Calculated properties

Calculations on SnPbSSe (No. 10) with MACE-MPA-0 (machine-learned potential) yield a volume of 27.7 A^3/atom. With MACE-MPA-0 (machine-learned potential), we obtain for RhAl2Cu2 (P4/m) (1 + 1 superlattice) (remark: doubtful: it relaxed to a cell whose proportions differ from the given one's by over 8%) a volume of 13.1 A^3/atom.